[r2SCAN+rVV10] non-crystalline silicon zirconium lanthanum oxynitride (Si0.66Zr0.19La0.15O1.065N0.573) (remark: a learned potential made the glass; this method failed its lab check; its conductivities tend to be low): 600 K thermal conductivity by the Allen-Feldman (AF) method = 0.974 W/m·K
[r2SCAN+SOC] BeCdGe2P4 [I-4]: intrinsic Seebeck coefficient along the a axis at 600 K = -153 μV/K, intrinsic Seebeck coefficient along the a axis at 900 K = -77 μV/K, intrinsic Seebeck coefficient along the c axis at 900 K = 84 μV/K